Formula; Space group; Theory; Remark; Result
La3Nb2N5Se2; I4/mmm; DFT-r2SCAN; -; "shortest Nb–N distance 1.95 angstrom; shortest La–N distance 2.68 angstrom; shortest Nb–Se distance 2.91 angstrom"
Gd2Pt3InGa4; Cmc2_1; DFT-r2SCAN; metallic, and in good metals electrons carry most of the heat; "Pugh ratio (K/G) 2.81; longitudinal elastic wave velocity (v_l) 3.90 km s⁻¹; transverse elastic wave velocity v_t 1.91 km s⁻¹; mean sound velocity v_m 2.15 km s⁻¹; Debye temp. 241 K; theoretical minimum κ_L 0.61 W/m·K"